Calculated properties

r2SCAN meta-GGA run on Mg3ZrPt4 in No. 123 finished: energy above the convex hull = 48 meV per atom, cohesive energy = 5.13 eV/atom, total density of states (TDOS) at EF = 0.33 per eV per atom, bare Sommerfeld coefficient = 6.16 mJ/(mol K²), calculated density = 12.15 g cm⁻³, formation enthalpy with spin-orbit coupling = -0.904 eV/atom
PET-OMAD-S (machine-learned potential) run on YAl in Pm-3m finished: linear CTE α_avg (300 K) = 13.36 10⁻⁶/K, macroscopic Grüneisen parameter at 300 K = 1.418, CP(T = 300 K) = 47.44 J/(mol K), entropy (298.15 K) = 66.04 J/(mol K)
r2SCAN meta-GGA run on YMg2Pt in No. 63 finished: energy above the convex hull = 9 meV per atom, cohesive energy = 4.06 eV/atom, total density of states (TDOS) at EF = 0.52 per eV per atom, bare Sommerfeld coefficient = 4.92 mJ/(mol K²), calculated density = 6.34 g cm⁻³, formation enthalpy with spin-orbit coupling = -0.742 eV/atom
PBEsol+DMFT run on WCo3Al2 in No. 123 finished: Sommerfeld coefficient γ = 7.416 mJ/(mol K²)
PBEsol+DMFT run on FeMn6Pd in No. 25 finished: Sommerfeld coefficient γ = 41.928 mJ/(mol K²)
r2SCAN meta-GGA run on Sc2Co5ZnB2 in P4/mbm finished: energy above the convex hull = 1 meV per atom, cohesive energy = 4.94 eV/atom, total density of states (TDOS) at EF = 0.31 per eV per atom, bare Sommerfeld coefficient = 7.3 mJ/(mol K²), calculated density = 7.04 g cm⁻³
PBEsol+DMFT run on Ti5Co4Ag in P4/mmm finished: Sommerfeld coefficient γ = 48.60 mJ/(mol K²)
r2SCAN meta-GGA run on Ni4In in No. 87 finished: energy above the convex hull = 86 meV per atom, cohesive energy = 4.21 eV/atom, total density of states (TDOS) at EF = 1.00 per eV per atom, bare Sommerfeld coefficient = 11.75 mJ/(mol K²), calculated density = 9.47 g cm⁻³
r2SCAN meta-GGA run on Ti3Ni2Pd2P4 in No. 6 finished: energy above the convex hull = 26 meV per atom, cohesive energy = 5.07 eV/atom, total density of states (TDOS) at EF = 0.24 per eV per atom, bare Sommerfeld coefficient = 6.2 mJ/(mol K²), calculated density = 6.34 g cm⁻³
r2SCAN meta-GGA run on Mn5Fe5C4 in No. 1 finished: energy above the convex hull = 122 meV per atom, cohesive energy = 4.91 eV/atom, total density of states (TDOS) at EF = 0.43 per eV per atom, bare Sommerfeld coefficient = 14.1 mJ/(mol K²), calculated density = 7.30 g cm⁻³
r²SCAN+rVV10 run on a-(ZnO)0.485(In2O3)0.17(SnO2)0.303(Ga2O3)0.042 (remark: a learned potential made the glass) finished: phonon contribution to the entropy at 300 K = 2.65 k_B per atom, zero point energy EZP = 62.3 meV per atom
r2SCAN meta-GGA run on Ba2Si in No. 189 finished: energy above the convex hull = 34 meV per atom, cohesive energy = 3.33 eV/atom, total density of states (TDOS) at EF = 0.02 per eV per atom, bare Sommerfeld coefficient = 0.15 mJ/(mol K²), calculated density = 4.38 g cm⁻³